| crystal | space group | functional | result |
|---|---|---|---|
| Ir1 O6 Sr3 | P21/c, monoclinic | r2SCAN | first-neighbor distance r(Ir–O) 1.93 angstrom; first-neighbor distance r(Sr–O) 2.41 angstrom |
| Am1 Cs1 Se2 | P63/mmc, hexagonal | r2SCAN+rVV10 | formation energy per atom -1.77 eV per atom |
| Hg1 Se4 Si1 Tl2 | I-42m, tetragonal | LDA | volume 25.0 Å³/atom |
| ordered Ba0.5Sr0.25Ca0.25 | F-43m, cubic | PBEsol | density of states within about 0.4 eV of the Fermi energy 1.408 states/eV per atom |